Compound, Symmetry, System, Theory, Remark, Result
MgTe2O5, Pbcn, -, r2SCAN, -, electric field gradient (EFG) Vzz at magnesium nuclei -0.55 ×10²¹ V/m²; EFG asymmetry parameter η at the Mg site 0.15; magnitude of the Mg quadrupole coupling constant 2.63 MHz; highest nuclear quadrupole resonance frequency of magnesium 0.784 MHz; electric field gradient (EFG) Vzz at tellurium nuclei -48.9 ×10²¹ V/m²; EFG asymmetry parameter η at the Te site 0.53
Zn4Cu5Ta, P4/mmm, -, r2SCAN, -, tantalum 5d density of states at the Fermi energy per eV per tantalum atom 1.17; copper 3d density of states at the Fermi energy per eV per copper atom 0.10; zinc 3d density of states at the Fermi energy per eV per zinc atom 0.007
Ni2Y2S, R-3m, -, PBEsol, -, bulk modulus B0 101 GPa
HfZrO4, Pc, "Al on Hf's site next to C on O's site, an ordered alloy", r2SCAN, the host may rearrange around C_O(+4), "Eb ((Al_Hf-C_O)^{3+} formed from Al_Hf^{-} + C_O^{4+}, > 0 is attractive) 2.82 eV"